DFT results

Crystal; Symmetry; experimental value; Theory; Remark; Result
CuIn3Se5; Pm, No. 6; CuIn3Se5 (phase not stated): band gap = 1.21 eV (ordered vacancy compound, depends on preparation); HSE; -; calculated VBM–CBM gap 0.99 eV
P4/mmm MnIr(112) on Fm-3m CaS(100); -; -; r²SCAN+rVV10; this method failed a lab check: work of separation; work of separation 1.67 J m-2
Y2CoGa; P21/m, No. 11; -; r²SCAN; -; "Y-4d N(E_F) per eV per Y atom 0.70; Co-3d N(E_F) per eV per Co atom 0.51; Ga-4s N(E_F) per eV per Ga atom 0.021; Ga-4p N(E_F) per eV per Ga atom 0.60"
Tl2TeBr6; P4/mnc, No. 128; -; GGA-PBEsol; -; formation enthalpy -0.58 eV/atom